According to PET-OMAD-S (machine-learned potential), Ti2Cd (space group I4/mmm) has an elastic constant C11 of 185.6 GPa, an elastic constant C12 of 36.40 GPa, an elastic constant C13 of 60.58 GPa, an elastic constant C33 of 156.3 GPa and an elastic constant C44 of 64.36 GPa.